First-principles data

Crystal; Symmetry; Case; Functional; Remark; Surface energy [J m-2]
Ga2 Ge1 S1(103); No. 122; -; r2SCAN meta-GGA; -; 0.77
Fe1 Mn1 O6 Ru1(10-12); No. 149; -; r²SCAN+U; may be polar; 1.05
La1 Nb1 O3(110); No. 62; -; r2SCAN meta-GGA; perhaps lowered by a distortion; 1.02
Cu2CdGeTe3Se; Cm; (021) surface; r2SCAN meta-GGA; may be polar; 0.39